DFT results

r²SCAN predicts that the 119Sn Mössbauer spectrum of SrCaAu4Sn2 (space group R-3m) has an isomer shift against CaSnO3 or SnO2 (Sn) of 2.27 mm/s, a quadrupole splitting (Sn) of -0.18 mm/s, a field gradient Vzz (Sn) of 2.20 ×10²¹ V/m² and a field gradient's asymmetry (Sn) of 0.00.
r²SCAN gives the 119Sn Mössbauer effect in SrNi2SnSb (space group No. 129) an isomer shift against CaSnO3 or SnO2 (Sn) of 1.76 mm/s, a quadrupole splitting (Sn) of 1.08 mm/s, a field gradient Vzz (Sn) of -13.1 ×10²¹ V/m² and a field gradient's asymmetry (Sn) of 0.00.
r²SCAN gives the 119Sn Mössbauer spectrum of Ca2SnSbO6 (space group P21/m) an isomer shift against CaSnO3 or SnO2 (Sn) of 0.39 mm/s, a quadrupole splitting (Sn) of -0.20 mm/s, a field gradient Vzz (Sn) of 2.25 ×10²¹ V/m² and a field gradient's asymmetry (Sn) of 0.62.
r²SCAN+rVV10 gives the 119Sn Mössbauer effect in Ba6Sn2NS (space group No. 225) an isomer shift against CaSnO3 or SnO2 (Sn) of 2.00 mm/s and a quadrupole splitting (Sn) of 0.00 mm/s.
r²SCAN predicts that the 119Sn Mössbauer effect in Pd6Sn2As (space group No. 189) has an isomer shift against CaSnO3 or SnO2 (Sn) of 1.63 mm/s, a quadrupole splitting (Sn) of -1.03 mm/s, a field gradient Vzz (Sn) of 12.5 ×10²¹ V/m² and a field gradient's asymmetry (Sn) of 0.00.
r²SCAN gives the 119Sn Mössbauer effect in Ag3Sn (space group No. 187) an isomer shift against CaSnO3 or SnO2 (Sn) of 2.57 mm/s, a quadrupole splitting (Sn) of 0.46 mm/s, a field gradient Vzz (Sn) of -5.51 ×10²¹ V/m² and a field gradient's asymmetry (Sn) of 0.00.
r²SCAN gives the 119Sn Mössbauer effect in MnRhSnO6 (space group No. 102) an isomer shift against CaSnO3 or SnO2 (Sn) of 0.17 mm/s, a quadrupole splitting (Sn) of -0.51 mm/s, a field gradient Vzz (Sn) of 5.96 ×10²¹ V/m² and a field gradient's asymmetry (Sn) of 0.50.
r²SCAN predicts that the 119Sn Mössbauer effect in LaNiRhSnAs (space group No. 129) has an isomer shift against CaSnO3 or SnO2 (Sn) of 1.61 mm/s, a quadrupole splitting (Sn) of 0.85 mm/s, a field gradient Vzz (Sn) of -10.2 ×10²¹ V/m² and a field gradient's asymmetry (Sn) of 0.00.
r²SCAN gives the 119Sn Mössbauer spectrum of CoRhZnSn (space group F-43m) an isomer shift against CaSnO3 or SnO2 (Sn) of 1.23 mm/s, a quadrupole splitting (Sn) of -0.01 mm/s, a field gradient Vzz (Sn) of 0.136 ×10²¹ V/m² and a field gradient's asymmetry (Sn) of 0.00.
r²SCAN+rVV10 gives the 119Sn Mössbauer spectrum of RbSnBr2Cl (space group I4/mcm) an isomer shift against CaSnO3 or SnO2 (Sn) of 4.14 mm/s, a quadrupole splitting (Sn) of -0.10 mm/s, a field gradient Vzz (Sn) of 1.22 ×10²¹ V/m² and a field gradient's asymmetry (Sn) of 0.00.
r²SCAN+rVV10 predicts that the 119Sn Mössbauer spectrum of RbTlSnSe3 (space group C2/m) has an isomer shift against CaSnO3 or SnO2 (Sn) of 1.52 mm/s, a quadrupole splitting (Sn) of 1.02 mm/s, a field gradient Vzz (Sn) of -11.3 ×10²¹ V/m² and a field gradient's asymmetry (Sn) of 0.74.
r²SCAN gives the 119Sn Mössbauer effect in Lu5Sn3 (space group No. 193) an isomer shift against CaSnO3 or SnO2 (Sn) of 1.75 mm/s, a quadrupole splitting (Sn) of -0.87 mm/s, a field gradient Vzz (Sn) of 10.5 ×10²¹ V/m² and a field gradient's asymmetry (Sn) of 0.02.
r²SCAN gives the 119Sn Mössbauer spectrum of ScHfSnC (space group P63mc) an isomer shift against CaSnO3 or SnO2 (Sn) of 2.12 mm/s, a quadrupole splitting (Sn) of 2.76 mm/s, a field gradient Vzz (Sn) of -33.3 ×10²¹ V/m² and a field gradient's asymmetry (Sn) of 0.00.
r²SCAN predicts that the 119Sn Mössbauer spectrum of La3RuSn (space group P-1) has an isomer shift against CaSnO3 or SnO2 (Sn) of 1.83 mm/s, a quadrupole splitting (Sn) of -0.50 mm/s, a field gradient Vzz (Sn) of 5.86 ×10²¹ V/m² and a field gradient's asymmetry (Sn) of 0.39.
r²SCAN+rVV10 predicts that the 119Sn Mössbauer spectrum of yellow-phase CsSnI3 (space group Pnma) has an isomer shift against CaSnO3 or SnO2 (Sn) of 4.00 mm/s, a quadrupole splitting (Sn) of 0.41 mm/s, a field gradient Vzz (Sn) of -4.88 ×10²¹ V/m² and a field gradient's asymmetry (Sn) of 0.34.
r²SCAN gives the 119Sn Mössbauer effect in ordered Pt2Sn0.5Si0.5 (space group No. 166) an isomer shift against CaSnO3 or SnO2 (Sn) of 1.67 mm/s, a quadrupole splitting (Sn) of -1.53 mm/s, a field gradient Vzz (Sn) of 18.5 ×10²¹ V/m² and a field gradient's asymmetry (Sn) of 0.00.
r²SCAN predicts that the 119Sn Mössbauer effect in MgMoSn4 (space group No. 140) has an isomer shift against CaSnO3 or SnO2 (Sn) of 2.11 mm/s, a quadrupole splitting (Sn) of 1.81 mm/s, a field gradient Vzz (Sn) of -20.4 ×10²¹ V/m² and a field gradient's asymmetry (Sn) of 0.67.
r²SCAN+rVV10 gives the 119Sn Mössbauer effect in Mg5SnCl12 (space group No. 12) an isomer shift against CaSnO3 or SnO2 (Sn) of 4.43 mm/s, a quadrupole splitting (Sn) of -0.28 mm/s, a field gradient Vzz (Sn) of 3.36 ×10²¹ V/m² and a field gradient's asymmetry (Sn) of 0.01.
r²SCAN gives the 119Sn Mössbauer effect in CoSnO3 (space group No. 161) an isomer shift against CaSnO3 or SnO2 (Sn) of 0.20 mm/s, a quadrupole splitting (Sn) of -0.17 mm/s, a field gradient Vzz (Sn) of 2.09 ×10²¹ V/m² and a field gradient's asymmetry (Sn) of 0.00.
r²SCAN predicts that the 119Sn Mössbauer effect in ordered Rh2ZnSn0.5Si0.5 (space group No. 123) has an isomer shift against CaSnO3 or SnO2 (Sn) of 1.22 mm/s, a quadrupole splitting (Sn) of 0.54 mm/s, a field gradient Vzz (Sn) of -6.57 ×10²¹ V/m² and a field gradient's asymmetry (Sn) of 0.00.
r²SCAN predicts that the 119Sn Mössbauer effect in Mg2CuSn (space group No. 11) has an isomer shift against CaSnO3 or SnO2 (Sn) of 1.97 mm/s, a quadrupole splitting (Sn) of -0.99 mm/s, a field gradient Vzz (Sn) of 11.5 ×10²¹ V/m² and a field gradient's asymmetry (Sn) of 0.51.
r²SCAN predicts that the 119Sn Mössbauer effect in Mg4Au5Sn (space group No. 123) has an isomer shift against CaSnO3 or SnO2 (Sn) of 2.73 mm/s, a quadrupole splitting (Sn) of 0.18 mm/s, a field gradient Vzz (Sn) of -2.18 ×10²¹ V/m² and a field gradient's asymmetry (Sn) of 0.00.
r²SCAN+rVV10 gives the 119Sn Mössbauer spectrum of Ca5SnTe6 (space group C2/m) an isomer shift against CaSnO3 or SnO2 (Sn) of 3.85 mm/s, a quadrupole splitting (Sn) of 0.01 mm/s, a field gradient Vzz (Sn) of -0.085 ×10²¹ V/m² and a field gradient's asymmetry (Sn) of 0.83.
r²SCAN gives the 119Sn Mössbauer spectrum of Au4GaSn (space group C2/m) an isomer shift against CaSnO3 or SnO2 (Sn) of 2.37 mm/s, a quadrupole splitting (Sn) of 1.35 mm/s, a field gradient Vzz (Sn) of -16.0 ×10²¹ V/m² and a field gradient's asymmetry (Sn) of 0.33.